Formula & Space group & Functional & Result \\
\hline
AgSr$_{6}$N & C2/m & r²SCAN+rVV10 & average Bader charge of Sr 0.71 e; average Bader charge of Ag -2.14 e; average Bader charge of N -2.09 e \\
C$_{10}$H$_{24}$BrN$_2$NaO$_5$ & C2 & r²SCAN+rVV10 & average Bader charge of Na 0.90 e; average Bader charge of C 0.53 e; average Bader charge of O -1.29 e; average Bader charge of N -1.04 e; average Bader charge of H 0.13 e; average Bader charge of Br -0.77 e \\
K$_3$NaZr$_2$Te$_6$ (potassium sodium zirconium telluride) & C2/m & r²SCAN+rVV10 & average Bader charge of K 0.78 e; average Bader charge of Na 0.85 e; average Bader charge of Zr 1.87 e; average Bader charge of Te -1.16 e \\
PuIBr & C2/m & r²SCAN+rVV10 & average Bader charge of Pu 1.41 e; average Bader charge of I -0.67 e; average Bader charge of Br -0.74 e \\
Rh4ZnAl5 & P4/mmm & DFT (r2SCAN) & average Bader charge of Rh -2.20 e; average Bader charge of Zn -0.89 e; average Bader charge of Al 1.94 e \\
C$_{12}$H$_{10}$N$_2$NiO$_4$ & C2/c & r²SCAN+rVV10 & average Bader charge of N -1.32 e; average Bader charge of H 0.10 e; average Bader charge of Ni 1.31 e; average Bader charge of C 0.44 e; average Bader charge of O -1.24 e \\
SrAlTcO$_5$ (strontium aluminum technetium oxide) & C2/c & DFT (r2SCAN) & average Bader charge of Sr 1.65 e; average Bader charge of Al 2.56 e; average Bader charge of Tc 2.42 e; average Bader charge of O -1.33 e \\
CsSbSe$_2$ & P2$_1$/c & r²SCAN+rVV10 & average Bader charge of Cs 0.80 e; average Bader charge of Sb 0.90 e; average Bader charge of Se -0.85 e \\
CoPd3 & P63/mmc & DFT (r2SCAN) & average Bader charge of Co 0.58 e; average Bader charge of Pd -0.19 e \\
Ni$_2$RhGe (nickel rhodium germanide) & P2$_1$ & DFT (r2SCAN) & average Bader charge of Ni 0.06 e; average Bader charge of Rh -0.45 e; average Bader charge of Ge 0.32 e \\
K$_3$Ca$_2$PuO$_6$ (potassium calcium plutonium oxide) & C2/m & r²SCAN+U & average Bader charge of K 0.81 e; average Bader charge of Ca 1.55 e; average Bader charge of Pu 2.51 e; average Bader charge of O -1.34 e \\
La-Ir-Zn compound La$_6$IrZn$_5$ & Cmmm & DFT (r2SCAN) & average Bader charge of La 1.21 e; average Bader charge of Ir -2.09 e; average Bader charge of Zn -1.03 e \\
YTa$_2$Si$_2$ (yttrium tantalum silicide) & I4/mmm & DFT (r2SCAN) & average Bader charge of Y 1.70 e; average Bader charge of Ta 0.51 e; average Bader charge of Si -1.37 e \\
La$_2$Rh$_6$SnB (lanthanum rhodium tin boride) & R$\bar{3}$m & DFT (r2SCAN) & average Bader charge of La 1.55 e; average Bader charge of Rh -0.57 e; average Bader charge of Sn 0.20 e; average Bader charge of B 0.10 e \\
SrCu$_2$P$_2$ (strontium copper phosphide) & P4/nmm & DFT (r2SCAN) & average Bader charge of Sr 1.41 e; average Bader charge of Cu 0.16 e; average Bader charge of P -0.86 e \\
La$_2$YB$_{10}$O$_{19}$ & C2 & DFT (r2SCAN) & average Bader charge of La 2.19 e; average Bader charge of Y 2.05 e; average Bader charge of B 2.43 e; average Bader charge of O -1.62 e \\
Rh-Ir-Pt compound Rh$_2$IrPt$_6$ & P$\bar{1}$ & DFT (r2SCAN) & average Bader charge of Rh 0.27 e; average Bader charge of Ir 0.13 e; average Bader charge of Pt -0.11 e \\
Ti-Co-Ni compound Ti$_4$CoNi & P4/mmm & DFT (r2SCAN) & average Bader charge of Ti 0.79 e; average Bader charge of Co -1.44 e; average Bader charge of Ni -1.43 e \\
Ta-V-W compound TaVW$_2$ & F$\bar{4}$3m & DFT (r2SCAN) & average Bader charge of Ta 0.50 e; average Bader charge of V 0.71 e; average Bader charge of W -0.60 e \\
Sr-Au-Ga compound SrAuGa & P6$_3$/mmc & DFT (r2SCAN) & average Bader charge of Sr 1.42 e; average Bader charge of Au -1.33 e; average Bader charge of Ga -0.09 e \\
K$_5$V$_2$S$_6$ (potassium vanadium sulfide) & C2/c & r²SCAN+rVV10 & average Bader charge of K 0.82 e; average Bader charge of V 1.46 e; average Bader charge of S -1.17 e \\
NaCuGa2Se4 & I-4 & DFT (r2SCAN) & average Bader charge of Na 0.83 e; average Bader charge of Cu 0.45 e; average Bader charge of Ga 1.08 e; average Bader charge of Se -0.86 e \\
Sr$_2$NiRh$_3$As$_4$ (strontium nickel rhodium arsenide) & P$\bar{4}$m2 & DFT (r2SCAN) & average Bader charge of Sr 1.40 e; average Bader charge of Ni 0.02 e; average Bader charge of Rh -0.47 e; average Bader charge of As -0.35 e \\
Nb$_3$NiAl$_3$Si$_2$ (niobium nickel aluminum silicide) & P$\bar{6}$2m & DFT (r2SCAN) & average Bader charge of Nb 0.75 e; average Bader charge of Ni -2.97 e; average Bader charge of Al 1.67 e; average Bader charge of Si -2.15 e \\